First-principles data

Calculations on Mn₄Rh₈Ga₃Ge [R3̄m, No. 166] with r²SCAN yield a principal component of the electric field gradient at the germanium site of -0.72 ×10²¹ V/m², an electric field gradient asymmetry η at the germanium nucleus of 0.00, a Ge quadrupolar coupling constant C_Q (absolute value) of 3.39 MHz and a highest nuclear quadrupole resonance frequency of germanium of 0.565 MHz. Calculations on PbPr₂Se₄ [I4̄2d, No. 122] with r²SCAN+rVV10 yield a lowest zone-center optical phonon frequency of 32 1/cm and a maximum phonon frequency ω_max of 202 1/cm. Calculations on K2SnBi2 [C2/m] with r²SCAN+rVV10 yield a calculated energy gap including spin-orbit interaction of 0.00 eV. Calculations on NbV6W2 [P-1] with r²SCAN yield an E_form of -0.01 eV atom⁻¹. Calculations on La₂Rh₃AgGe₄ [P4̄m2, No. 115] with r²SCAN yield a density of electronic states at ε_F of 0.63 per eV per atom. With r²SCAN+rVV10, we obtain for Zn₃Mo₂O₉(001) covered by HgCdO₂(111̄) a W_sep of 0.873 J/m², a shortest interatomic distance across the interface of 1.97 Å and an interfacial dipole shift of -0.699 eV. Calculations on MgFePd₆ [P4/mmm, No. 123] ((001)-plane biaxial strain: +1%) with PET-OMat-S (machine-learned potential) yield an energy relative to the unstrained structure of 1.063 meV atom⁻¹ and an average in-plane normal stress (+ tensile, − compressive) of 1.101 GPa. Calculations on ScTiO₃ [R3̄, No. 148] with r²SCAN+U yield an average QTAIM atomic volume of Sc of 8.5 Å3, an average QTAIM atomic volume of Ti of 8.3 Å3 and an average QTAIM atomic volume of O of 13.1 Å3. Calculations on ScNbRu₄ [F4̄3m, No. 216] with WC yield a near-Fermi-level density of states (DOS, window half-width ≈ 0.2 eV) of 1.113 states/eV per atom. With r²SCAN, we obtain for LaY₃Pd₄ [Pm, No. 6] an elastic constant C46 of 3.0 GPa. Calculations on La₂PdSiO₆ [P2₁/c, No. 14] with r²SCAN+rVV10 yield a ρ of 5.98 g/cm3, an energy above the convex hull of competing phases of 78 meV atom⁻¹ and an energy of cohesion of 6.45 eV atom⁻¹. Calculations on pyrochlore Y₂Mn₂O₇ with r²SCAN+U yield an electron effective mass for density of states calculations of 1.0 m₀, an effective conduction band density of states (300 K) of 2.6e+19 cm⁻³, an E(next same-spin CB) − E(lowest CB) of 0.00 eV, an energy separation to the opposite-spin conduction band minimum of 1.32 eV, a hole effective mass of 1.8 m₀ and a hole density-of-states effective mass of 5.1 m₀. Calculations on a (101) slab of Hf₄MoPd [P4/mmm, No. 123] (9.4 Å thick) with r²SCAN yield a surface formation energy of 2.23 J/m². Calculations on HfCu₆Zn₆ [Immm, No. 71] with r²SCAN yield a principal component of the electric field gradient at the hafnium site of 5.69 ×10²¹ V/m², an electric field gradient asymmetry η at the hafnium nucleus of 0.59, a Hf quadrupolar coupling constant C_Q (absolute value) of 463 MHz and a highest nuclear quadrupole resonance frequency of hafnium of 95.6 MHz. Calculations on amorphous 71.8ZnO-28.2In₂O₃ (mol%) with r²SCAN+rVV10 (remark: a learned potential made the glass) yield an optical relative permittivity ε_opt of 4.49 and an ε_s of 15.3. With r²SCAN, we obtain for CuAgAu₆ [P4/mmm, No. 123] a density of states at the Fermi energy including spin-orbit interaction of 0.28 per eV per atom. Calculations on Pt₄CoAl₅ [P4/mmm, No. 123] with r²SCAN (remark: doubtful: it includes the strain energy of another functional's geometry) yield an E_form of -0.91 eV atom⁻¹. With vdW-DF-cx, we obtain for a sheet of SrTl₂O₂ [R3̄m, No. 166] (layer count 3) a cleavage energy E_cl of 0.38 J/m². With r²SCAN, we obtain for HfV₂B₄ [Immm, No. 71] a V quadrupolar coupling constant C_Q (absolute value) of 4.30 MHz and a highest nuclear quadrupole resonance frequency of vanadium of 0.871 MHz. Calculations on rock-salt AgCl [Fm3̄m, No. 225] with LDA yield an electron effective mass of 0.25 m₀. When it is measured, the electron mass is 0.431 m_e (polaron mass, cyclotron resonance). With HISS, we obtain for Zn₂Al₇ [P3̄1m, No. 162] a calculated band gap of 0.00 eV. Calculations on HgGaSe₂ [I4/mcm, No. 140] (under 6 GPa) with PBEsol yield an atomic volume of 20.5 Å^3/atom. With r²SCAN+rVV10, we obtain for a-H₄₃Si₃₀N₁₇O₁₀ (density 2.040 g/cm³) (remark: a learned potential made the glass) an average Z*(H) of -0.41 e, an average Z*(N) of -2.30 e, an average Z*(O) of -1.93 e and an average Z*(Si) of 2.54 e. Calculations on the wolframite-structured InTaO₄(1̄11)–Sn(100) interface with r²SCAN+rVV10 with HSE06 band edges yield an n-type barrier height of 1.75 eV.